First-principles data

manganese metasilicate clinopyroxene was studied in r2SCAN+U (remark: without scattering by spins), where its κL along a at room temperature (BTE, r2SCAN+U) equals 3.42 W/(m K), its r2SCAN+U phonon thermal conductivity in the b direction at room temperature from the Boltzmann transport equation equals 2.81 W/(m K), its lattice thermal conductivity along the c axis at room temperature (BTE, r2SCAN+U) equals 5.55 W/(m K), its largest eigenvalue of κ_lat (r2SCAN+U, phonon BTE, T = 300 K) equals 5.79 W/(m K) and its average lattice thermal conductivity of the isotopically pure crystal at room temperature (BTE, r2SCAN+U) equals 3.77 W/(m K).